Formula; Space group; System; Functional; Energy of Mn²⁺'s emission from r2SCAN+U [eV]
As2O9Sr5; #4; ion: Mn2+; r²SCAN+U, scaled to measurement; 1.93
Au7HfMg8Na7O28Sb2Sn3; #1; -; r²SCAN+U, scaled to measurement; 1.66